According to DFT-r2SCAN, U3AlCs2O12 (R-3m) has an energy of formation of -2.99 eV per atom. At the PBEsol+DMFT level, MnSr2F6 (Cmce) shows a largest lasting moment of a d shell in the paramagnet of 4.919 μB and a largest instantaneous moment of a d shell of 4.927 μB. At the DFT-r2SCAN level, Zn4Ag2La (I4/mmm) shows a shear modulus of 30.8 GPa, a Young's modulus of 82.4 GPa, a Poisson ratio of 0.34, a density of 8.09 g/cm³, a hydrostatic bulk modulus of 84.7 GPa and a universal anisotropy index of 1.5. At the r2SCAN+rVV10 level, Sb3Te7 (C2) shows an energy of formation of -0.09 eV per atom. According to DFT-r2SCAN, ZnGeO3 (R-3) (on the lattice of ZnHfO3) has a computed smallest direct gap of 1.645 eV. At the DFT-r2SCAN level, Cr3Fe3N2 (P321) (1 + 1 superlattice) (remark: doubtful) shows an energy of formation of -0.01 eV per atom. According to DFT-r2SCAN, Au2Pd3Sc4 (C2/m) has a reflectance (450 nm) of 36 %, a reflectance (550 nm) of 38 %, a reflectance (633 nm) of 47 % and a reflectance (650 nm) of 49 %. According to vdW-DF3-opt2, Bi2SnSe4 (R-3m) has a net moment of 0.00 μB per atom. At the N12 level, AgCuIn2Te4 (I-42m) (+1% biaxial strain in the (001) plane) shows a volume of 31.9 Å³ per atom. At the DFT-PBEsol level, PtRb2Se2 (Immm) shows a static permittivity of 9.7. According to DFT-r2SCAN, Nb2Mn3Pt (P63/mmc) has a quadrupole coupling size (Mn) of 17.6 MHz and a highest NQR line (Mn) of 5.25 MHz. At the r2SCAN+rVV10 level, VCsS2 (C2/c) (calculated at 300 K) shows a frequency below which heat is carried (50%) of 87 cm-1 and a frequency below which heat is carried (90%) of 313 cm-1. According to rVV10, a Sb(Hf) center in 1T-HfSe2 (P-3m1) (1 out of 9) has a computed widest gap near the Fermi level of 0.585 eV and a computed gap between filled and empty levels of 0.000 eV. As measured, undoped HfSe2 (P-3m1) has a band gap of 1.1 eV. At the r2SCAN+rVV10 level, LiFr2AsS4 (Cmc2_1) shows a quadrupole coupling size (As) of 5.16 MHz and a highest NQR line (As) of 2.62 MHz. According to r2SCAN+rVV10 with HSE06 band edges, rhombohedral PrAlO3(11-20) grown on orthorhombic Rb2S3(100) (remark: 4f levels left out) has a valence offset (film less substrate) of -1.46 eV and a conduction offset (film less substrate) of 1.59 eV. According to DFT-HSE06, MgCs2GeCl6 (Fm-3m) has a computed band gap of 4.04 eV. According to DFT-r2SCAN, IrCa4 (I4_1/amd) has a bulk modulus of 30 GPa. At the DFT-r2SCAN level, GaMg (P4_2/mnm) shows an energy of formation of 0.00 eV per atom. Experimentally, GaMg (I41/a) has a formation enthalpy of -26 kJ/mol (referred to solid Mg and solid Ga). At the r2SCAN shifted to the HSE06 gap level, ScCaF5 (C2/c) shows a refractive index at long wavelengths of 1.43, an electronic permittivity of 2.04, a refractive index at 589 nm of 1.43, a birefringence at long wavelengths of 0.040, a birefringence at 589 nm of 0.042 and a Abbe number of 86. At the DFT-r2SCAN level, Na2AgF4 (P21/c) shows a net moment of 0.00 μB per atom. At the DD-r2SCANH with spin-orbit coupling level, wurtzite-derived MoZn3N4 shows a computed band gap of 3.46 eV. At the r2SCAN+rVV10 shifted to the HSE06 gap level, CuKI2Br6 (P-1) shows a refractive index at 589 nm (at 28° from b) of 1.17, a refractive index at 589 nm (at 54° from a) of 1.76 and a refractive index at 589 nm (at 36° from a) of 2.58. At the r2SCAN+rVV10 level, NbPo2 (R3m) shows an absorption of a small sphere in water (400 to 700 nm) of 6.3 μm²/μm³ and an absorption of a small sphere in water (700 to 1350 nm) of 3.2 μm²/μm³. According to DFT-r2SCAN, Ca3Se2O6Cl2 (C2) has a mean Bader charge (Ca) of 1.65 e, a mean Bader charge (Se) of 2.06 e, a mean Bader charge (Cl) of -0.82 e and a mean Bader charge (O) of -1.24 e.